Calculated properties

Formula	Symmetry	Functional	Result	measured
RbEuS2	R-3m, no. 166	DFT (PBE)	volumetric mass density 4.26 g/cc; energy above the convex hull of competing phases -48 meV per atom; energy of cohesion 3.81 eV/atom; Fermi-level density of states 1.10 per eV per atom	-
Pd6SiAs2	P-62m, no. 189	DFT (r2SCAN)	volumetric mass density 10.02 g/cc; energy above the convex hull of competing phases -13 meV per atom; energy of cohesion 4.40 eV/atom; Fermi-level density of states 0.46 per eV per atom	-
MgZn2N2	Pmna, no. 53	DFT (r2SCAN)	volumetric mass density 5.18 g/cc; energy of cohesion 3.13 eV/atom	-
Li4UO5	I4/m, no. 87	r2SCAN+rVV10	volumetric mass density 5.86 g/cc; energy above the convex hull of competing phases -33 meV per atom; energy of cohesion 5.41 eV/atom	-
paolovite (Pd2Sn)	-	DFT (r2SCAN)	volumetric mass density 10.91 g/cc; energy of cohesion 4.35 eV/atom; Fermi-level density of states 0.36 per eV per atom	density 11.08 g/cm³ (paolovite, calculated from cell, X-ray)
Ca3NH	P3m1	r2SCAN+rVV10	volumetric mass density 2.20 g/cc; energy of cohesion 3.47 eV/atom	-
Sr2Co2O5	P4/mbm	r2SCAN+U	volumetric mass density 5.31 g/cc; energy above the convex hull of competing phases 43 meV per atom	-
Ba2MnTcO6	Fm-3m, no. 225	DFT (r2SCAN)	volumetric mass density 6.95 g/cc; energy above the convex hull of competing phases 72 meV per atom; energy of cohesion 5.51 eV/atom; Fermi-level density of states 0.32 per eV per atom	-
RbCd4As3	R-3m, no. 166	DFT (r2SCAN)	volumetric mass density 5.77 g/cc; energy above the convex hull of competing phases -12 meV per atom; energy of cohesion 2.06 eV/atom; Fermi-level density of states 0.01 per eV per atom	-
NaLi5S3	Imm2, no. 44	DFT (PBEsol)	volumetric mass density 1.719 g/cc; mean nearest-neighbour (NN) spacing 2.437 Å; unit-cell parameter a 4.103 Å; b-axis length 12.41 Å; lattice constant c 5.839 Å; mean separation ⟨d⟩ between lithium and its 4 closest neighbors 2.506 Å	-
Zr3MoAl2N2	P3m1, no. 156	DFT (PBEsol)	volumetric mass density 6.152 g/cc; mean nearest-neighbour (NN) spacing 2.362 Å; unit-cell parameter a 3.175 Å; lattice constant c 13.96 Å; Zr-site bond length averaged over the 3 nearest neighbours 2.232 Å	-
LaSnI	P-3m1, no. 164	r2SCAN+rVV10	volumetric mass density 5.74 g/cc; energy of cohesion 4.20 eV/atom; Fermi-level density of states 0.374 per eV per atom	-
Na3AlH6	P21/c	DFT (r2SCAN)	volumetric mass density 1.52 g/cc; energy above the convex hull of competing phases -13 meV per atom; energy of cohesion 2.35 eV/atom	density 1.45 g/cm³
Li2NiTiO4	Imma	r2SCAN+U	volumetric mass density 4.31 g/cc; energy above the convex hull of competing phases 48 meV per atom	-
Na3MnCr3O8	R-3m, no. 166	r2SCAN+U	volumetric mass density 4.21 g/cc; energy above the convex hull of competing phases -6 meV per atom	-
Na6CdTe4	P-42m, no. 111	r2SCAN+rVV10	volumetric mass density 3.55 g/cc; energy above the convex hull of competing phases 66 meV per atom; energy of cohesion 2.59 eV/atom	-
TiCuSiP	P4/nmm, no. 129	DFT (r2SCAN)	volumetric mass density 5.20 g/cc; energy above the convex hull of competing phases 69 meV per atom; energy of cohesion 4.77 eV/atom; Fermi-level density of states 0.22 per eV per atom	-
KCu2TaS4	Ama2	r2SCAN+rVV10	volumetric mass density 4.32 g/cc; energy above the convex hull of competing phases -8 meV per atom; energy of cohesion 4.71 eV/atom	-
CsFeO2	Pca2_1, no. 29	r2SCAN+U	volumetric mass density 4.92 g/cc; energy above the convex hull of competing phases -106 meV per atom	-
SrPtAl	Pnma	DFT (r2SCAN)	volumetric mass density 7.54 g/cc; energy of cohesion 4.58 eV/atom; Fermi-level density of states 0.48 per eV per atom	-
Na2SnF6	Fddd, no. 70	DFT (r2SCAN)	volumetric mass density 3.87 g/cc; energy above the convex hull of competing phases 30 meV per atom; energy of cohesion 4.10 eV/atom	Na2SnF6 (tetragonal): density 3.64 g/cm³
Mn3Ni2PdAs3	I-4m2, no. 119	DFT (r2SCAN)	volumetric mass density 7.22 g/cc; energy above the convex hull of competing phases 21 meV per atom; energy of cohesion 3.93 eV/atom; Fermi-level density of states 0.31 per eV per atom	-
Cs2SCl4	P4/mmm	DFT (PBE)	volumetric mass density 2.65 g/cc; energy above the convex hull of competing phases 35 meV per atom; energy of cohesion 2.69 eV/atom	-
Cs3SbS4	Cmc21	DFT (r2SCAN)	volumetric mass density 3.55 g/cc; energy above the convex hull of competing phases 29 meV per atom; energy of cohesion 3.14 eV/atom	-